When cubic Ga7Al (No. 225) is calculated with r2SCAN-L, the unit cell volume is 574.7 Å³ and the number of atoms in the cell is 32. We ran MACE-MPA-0 (machine-learned potential) on monoclinic In2GaAl3N6 (No. 8) and found that its unit cell volume is 297.5 Å³ and its number of atoms in the cell is 24. We ran PET-OMat-S (machine-learned potential) on orthorhombic Ta3MoW4B4 (No. 38) and found that its unit cell volume is 310.5 Å³, its number of formula units Z is 2 and its volume per atom is 12.94 Å³. We ran r2SCAN+U on monoclinic NaV(SO4)F2 (No. 11) and found that its unit cell volume is 244.1 Å³ and its number of formula units Z is 2. We ran revTPSS on tetragonal MgTe (No. 136) and found that its unit cell volume is 284.8 Å³ and its number of atoms in the cell is 8. When hexagonal EuIr5 (No. 191) is calculated with r²SCAN, the unit cell volume is 104.7 Å³ and the number of formula units Z is 1. We ran r²SCAN on Ba3Rh (Cmcm) and found that its unit cell volume is 702.8 Å³ and its number of formula units Z is 4. When TaAg2Al5 (I4/mmm) is calculated with EAM (force field), the unit cell volume is 271.0 Å³ and the number of atoms in the cell is 16. When tetragonal Cs2AgBiCl6 (No. 123) is calculated with HSEsol, the unit cell volume is 320.0 Å³ and the number of formula units Z is 1. We ran GGA-PBE on rhombohedral MgZn3S3Se (No. 160) and found that its unit cell volume (hexagonal axes) is 521.7 Å³, its number of atoms in the cell is 24 and its volume per atom is 21.74 Å³. When hexagonal CrCoGe (No. 194) is calculated with PET-OMat-S (machine-learned potential), the unit cell volume is 73.00 Å³ and the number of atoms in the cell is 6. We ran rev-vdW-DF2 on TiSnS2Se2 (Pm) and found that its unit cell volume is 141.0 Å³ and its number of atoms in the cell is 6.